| Formula | Symmetry | Method | Density [g/cm³] | E_compound − E_competing phases [meV atom⁻¹] | Crystal binding energy relative to isolated atoms [eV atom⁻¹] |
|---|---|---|---|---|---|
| NiV2O6 | P-31m | PBE | 4.81 | 126 | 5.67 |
| KCu2TaS4 | P2 | r2SCAN+rVV10 | 4.03 | 15 | 4.70 |
| Na2HgPdF6 | P21/c | r2SCAN | 5.56 | 44 | 3.28 |
| Li2CdS2 | P-3m1 | r2SCAN+rVV10 | 3.70 | 31 | 3.33 |